Rb4TeS (No. 123); r2SCAN+rVV10; calculated least direct gap with spin-orbit coupling: 1.98 eV